AgAlTe4Zn2 [No. 121] was studied in r2SCAN+rVV10, where its energy spacing of the two uppermost valence bands equals 0.00 eV.

Within r2SCAN+rVV10, Si(NH3)2F4·2NH3 [Cmce] is found to have a bulk modulus B0 of 21 GPa.

Within r2SCAN+rVV10, AcBr6Fr2Li [No. 225] is found to have a 6d-projected electron count per Ac site in the occupied bands of 1.8, a 5f-projected electron count per Ac site in the occupied bands of 0.5, an occupied Ac 5f band centre relative to the VBM of -0.73 eV, a 4p-projected electron count per Br site in the occupied bands of 5.5 and an occupied Br 4p band centre relative to the VBM of -0.98 eV.

Within DFT (r2SCAN), lanthanum orthotellurate (La2TeO6) [No. 4] is found to have a volume per atom of 15.2 Å3/atom.